Computed values

When HfNbB2 [#166] is calculated with PBEsol, the volume of the conventional unit cell (hexagonal axes, 12 atoms) is 153.3 Å³ and the volume per atom is 12.77 Å³. When PbHg2S3 [Cc] is calculated with PBEsol, the volume of the conventional unit cell is 644.2 Å³, the number of formula units Z is 4 and the volume per atom is 26.84 Å³. When Mg4STe3 [#38] is calculated with PBEsol, the volume of the conventional unit cell is 485.2 Å³ and the number of formula units Z is 2. When BaZnSnSe4 [#40] is calculated with r2SCAN, the volume of the conventional unit cell (112 atoms) is 3431 Å³. When Cr3Si-type Mo3Pt is calculated with optB86b-vdW, the volume of the conventional unit cell (Z = 2) is 124.0 Å³. When Hf4GaC2Se [#187] is calculated with r2SCAN, the volume of the conventional unit cell is 128.4 Å³ and the number of formula units Z is 1. When Ga2BiAs [#115] is calculated with PBEsol, the volume of the conventional unit cell (Z = 1) is 107.9 Å³. When PbLaSn2GeP3S12 [#1] is calculated with SCAN, the volume of the conventional unit cell (Z = 1) is 478.8 Å³. When Cu4ZrTe4 [#121] is calculated with PBEsol, the volume of the conventional unit cell is 430.7 Å³, the number of formula units Z is 2 and the volume per atom is 23.93 Å³. We ran PET-OMat-S (machine-learned potential) on Ti3Ni4Ge4 [Immm] and found that its volume of the conventional unit cell is 308.3 Å³ and its number of formula units Z is 2. When PtTa2S4Se2 [#12] is calculated with rVV10, the volume of the conventional unit cell (18 atoms) is 377.6 Å³. When ZnAl2SnBi4 [#121] is calculated with LDA, the volume of the conventional unit cell is 517.9 Å³ and the number of formula units Z is 2. We ran PBE+D3(BJ) on BiSbSeTe2 [Pm] and found that its volume of the conventional unit cell (10 atoms) is 306.7 Å³ and its volume per atom is 30.67 Å³. When KAcPo2 [#166] is calculated with r2SCAN+rVV10, the volume of the conventional unit cell (hexagonal axes) is 517.6 Å³, the number of formula units Z is 3 and the volume per atom is 43.13 Å³. When CdZn3Te4 [#156] is calculated with PBE, the volume of the conventional unit cell is 249.7 Å³, the number of formula units Z is 1 and the volume per atom is 31.21 Å³. We ran optB88-vdW on Al2SbBi [#99] and found that its volume of the conventional unit cell (4 atoms) is 117.0 Å³. We ran r2SCAN on ZnPdScF7 [#2] and found that its volume of the conventional unit cell is 1057 Å³ and its number of formula units Z is 8. We ran r2SCAN on Nb4Fe2C [Fd-3m] and found that its volume of the conventional unit cell is 1627 Å³ and its number of formula units Z is 16. When Bi2As2STe5 [R3m] is calculated with r2SCAN+rVV10, the volume of the conventional unit cell (hexagonal axes) is 894.8 Å³ and the number of formula units Z is 3. When Sr2CaLaIr [#123] is calculated with r2SCAN, the volume of the conventional unit cell is 201.6 Å³ and the number of atoms in the cell is 5. When Ca3Mg2Al [#123] is calculated with BEEF-vdW, the volume of the conventional unit cell (Z = 1) is 176.5 Å³. When LiTi2C [R-3m] is calculated with PBEsol, the volume of the conventional unit cell (hexagonal axes, 12 atoms) is 179.0 Å³. We ran r2SCAN on YNiSn3 [#57] and found that its volume of the conventional unit cell (20 atoms) is 451.4 Å³. When SiGe7 [#156] is calculated with r2SCAN, the volume of the conventional unit cell is 179.2 Å³ and the number of formula units Z is 1.